DFT results

1. 312 MAX phase C$_{2}$Hf$_{3}$Sn: r2SCAN shear modulus 119 GPa, Young's modulus 290 GPa, Poisson ratio 0.22, density 11.9 g/cm³, hydrostatic bulk modulus 170 GPa, universal anisotropy index 0.01 [observed: density 12.3 g/cm³ (theoretical density from lattice parameters)]
2. CGeMn$_{3}$ (space group Pm$\bar{3}$m), (100) surface, outermost layer MnGe, subsurface Mn$_{2}$C and, on the other side, outermost layer Mn$_{2}$C, subsurface MnGe: r2SCAN mean surface energy 1.30 J/m², mean tensile surface stress averaged over directions 1.7 N/m